First-principles data

crystal; space group; method; result
Zr3GaC2; No. 194; r2SCAN meta-GGA; "average net Bader charge per Zr atom 1.78 e; average net Bader charge per Ga atom -1.10 e; average net Bader charge per C atom -2.12 e"
BaTa4S8; No. 2; r²SCAN+rVV10; "average net Bader charge per Ba atom 1.45 e; average net Bader charge per Ta atom 1.75 e; average net Bader charge per S atom -1.06 e"
layered monoclinic germanium(IV) sulfide; -; r²SCAN+rVV10; "average net Bader charge per Ge atom 1.42 e; average net Bader charge per S atom -0.71 e"
Y5Sc4Pt4; No. 87; r2SCAN meta-GGA; "average net Bader charge per Y atom 1.41 e; average net Bader charge per Sc atom 1.24 e; average net Bader charge per Pt atom -2.97 e"
Cs4Cu2BiAs; No. 38; r²SCAN+rVV10; "average net Bader charge per Cs atom 0.68 e; average net Bader charge per Cu atom -0.20 e; average net Bader charge per Bi atom -1.13 e; average net Bader charge per As atom -1.19 e"
Sb2OSe2; Cmc21; r2SCAN meta-GGA; "average net Bader charge per Sb atom 1.37 e; average net Bader charge per O atom -1.26 e; average net Bader charge per Se atom -0.75 e"
Hf2ZrNi3PdAs4; No. 6; r2SCAN meta-GGA; "average net Bader charge per Hf atom 1.69 e; average net Bader charge per Zr atom 1.61 e; average net Bader charge per Ni atom -0.23 e; average net Bader charge per Pd atom -0.44 e; average net Bader charge per As atom -0.97 e"
TlLuNb6Cl18; No. 146; r2SCAN meta-GGA; "average net Bader charge per Tl atom 0.82 e; average net Bader charge per Lu atom 2.16 e; average net Bader charge per Nb atom 1.39 e; average net Bader charge per Cl atom -0.63 e"